Simulation summary

Crystal, Space group, Method, Computed HISS band gap [eV], Computed HISS minimum direct gap minus fundamental gap [eV], expt.
CuAlTe2, I-42d, HISS, 2.56, 0.01, band gap 2.06 eV